First-principles data

Calculations on tetragonal Rh<sub>4</sub>Ir<sub>4</sub>Pt<sub>5</sub> (I4/m) with r²SCAN yield a V/N of 14.4 Å^3/atom.